DFT results

| crystal | space group | case | theory | result |
|---|---|---|---|---|
| Sn₂MgO₃ | P2₁/m, #11 | - | rev-vdW-DF2 | atomic volume 18.1 Å³/atom |
| Ta₉VO₂₅ | I4̄, #82 | point defect Cl_O, 8g site at (0.06, 0.43, 0.49), under growth conditions most favorable to the defect | r²SCAN with HSE06 band edges | ΔEf(q = +1) with the Fermi energy at the VBM -1.65 eV; ΔEf(q = 0) with the Fermi energy at the VBM 1.29 eV; ΔEf(q = -1) with the Fermi energy at the VBM 4.98 eV |
| CaCoSn | P4/nmm | - | DFT (PBEsol) | min. optical phonon freq. at Γ (imag. as negative) 70.78 cm-1 |
| KTiF₄ | Pnma, #62 | - | r²SCAN+U | energy above the hull (EAH) 0.0 meV atom⁻¹; density ρ 2.91 g/cm^3 |